Simulation summary

r2SCAN+rVV10 gives monoclinic Hg<sub>2</sub>SnS<sub>2</sub>Br<sub>2</sub> (100) in P2<sub>1</sub>/c (Br termination above SnS, from the bulk band edges) a surface electron affinity of 3.8 eV.
DFT-r2SCAN predicts that anti-CdCl2-type cesium oxide (11-20) (6.2 Å slab) has a surface electron affinity of 1.2 eV. In experiments on Cs2O (R-3m), the surface electron affinity is 0.6 eV (approximate).
DFT-HSE06 predicts that the (0001) surface plane of trigonal phosphorus (P) in P-3m1 (P termination above P, from the bulk band edges) has a surface electron affinity of 4.5 eV.
DFT-r2SCAN predicts that the Sr2PrCu2GaO7(310) surface in Ima2, No. 46 (terminated by Cu over Sr, from the bulk band edges) (remark: 4f levels left out) has a surface electron affinity of 3.6 eV.